First-principles data

With SevenNet-l3i5 (machine-learned potential), we obtain for rock-salt RbF (Fm-3m) a volume of the conventional unit cell (Z = 4) of 189.6 Å³.

With r2SCAN meta-GGA, we obtain for Sc2WC2 (C2/m) a volume of the conventional unit cell (20 atoms) of 275.6 Å³.

Calculations on cubic Lu1 Ni4 Sn1 (F-43m, #216) with MACE-MPA-0 (machine-learned potential) yield a volume of the conventional unit cell (Z = 4) of 341.0 Å³.

Calculations on cubic Mg3 Se4 Zn1 (P-43m, #215) with PET-OMat-S (machine-learned potential) yield a volume of the conventional unit cell (8 atoms) of 209.1 Å³.

With r2SCAN meta-GGA, we obtain for tetragonal Mn1 Ni4 (I4/m, #87) a volume of the conventional unit cell (Z = 2) of 111.1 Å³ and a volume per atom of 11.11 Å³.

With PET-MAD-S 1.6 (machine-learned potential), we obtain for rhombohedral Cd3 S2 Sn2 Te3 (R-3m, #166) (remark: doubtful: the cell's symmetry or starting geometry may have kept it from a lower structure) a volume of the conventional unit cell (hexagonal axes, 30 atoms) of 796.0 Å³ and a volume per atom of 26.53 Å³.

With r2SCAN meta-GGA, we obtain for monoclinic B8 O1 (Pm, #6) a volume of the conventional unit cell (Z = 3) of 199.0 Å³.

Calculations on Li2GeO3 (Cmc21) with r²SCAN0 yield a volume of the conventional unit cell (Z = 4) of 248.6 Å³.

With r2SCAN meta-GGA, we obtain for PbSn2S2Te (Cmc21) a volume of the conventional unit cell (24 atoms) of 759.6 Å³.

Calculations on rhombohedral As1 In2 P1 (R3m, #160) with PET-MAD-S 1.6 (machine-learned potential) yield a volume of the conventional unit cell (hexagonal axes) of 648.8 Å³, a number of formula units Z of 6 and a volume per atom of 27.03 Å³.

Calculations on monoclinic Sc6 Se2 Te7 (C2/m, #12) with r²SCAN+D3(BJ) yield a volume of the conventional unit cell (Z = 2) of 866.5 Å³.

With r2SCAN meta-GGA, we obtain for tetragonal Hg5 Ni1 Pd6 (P4/mmm, #123) a volume of the conventional unit cell of 201.0 Å³ and a number of formula units Z of 1.

Calculations on monoclinic Cr1 Li2 Ni1 O4 (P2/m, #10) with r²SCAN+U yield a volume of the conventional unit cell (8 atoms) of 68.80 Å³.

With DFT (PBEsol), we obtain for monoclinic Hg2 Pb2 S1 Te3 (C2/m, #12) a volume of the conventional unit cell of 452.1 Å³ and a number of formula units Z of 2.

Calculations on orthorhombic Si1 Zr1 (Cmmm, #65) with DFT (PBEsol) yield a volume of the conventional unit cell of 69.83 Å³, a number of formula units Z of 2 and a volume per atom of 17.46 Å³.

With r2SCAN meta-GGA, we obtain for Zr5Ga3 (I4/mcm) a volume of the conventional unit cell (32 atoms) of 641.6 Å³.

With DFT (PBE), we obtain for cubic Cu1 In1 Y2 (Fm-3m, #225) a volume of the conventional unit cell of 390.2 Å³, a number of formula units Z of 4 and a volume per atom of 24.39 Å³.

With DFT (PBEsol), we obtain for monoclinic Cd3 Mg1 Se6 Zn2 (Cm, #8) a volume of the conventional unit cell of 621.1 Å³ and a number of atoms in the cell of 24.

With r2SCAN meta-GGA, we obtain for monoclinic Al1 Ba3 Ge1 La1 O8 (P21, #4) a volume of the conventional unit cell (28 atoms) of 448.3 Å³.

Calculations on monoclinic La1 S3 Y1 (P21/m, #11) with PET-OMAD-S (machine-learned potential) yield a volume of the conventional unit cell (10 atoms) of 246.4 Å³ and a volume per atom of 24.64 Å³.

With r²SCAN+D4, we obtain for orthorhombic Cl1 Te2 (Cmcm, #63) a volume of the conventional unit cell of 763.2 Å³ and a number of formula units Z of 8.

Calculations on rhombohedral Al8 Au3 Ga1 (R3m, #160) with r2SCAN meta-GGA yield a volume of the conventional unit cell (hexagonal axes, Z = 3) of 662.8 Å³ and a volume per atom of 18.41 Å³.

With DFT (PBE), we obtain for Sc2InGaN4 (Fmmm) a volume of the conventional unit cell of 740.5 Å³ and a number of formula units Z of 8.

With PET-OMat-S+D3(BJ) (machine-learned potential), we obtain for monoclinic Mo2 S4 Te2 W1 (Cm, #8) a volume of the conventional unit cell (Z = 2) of 355.1 Å³.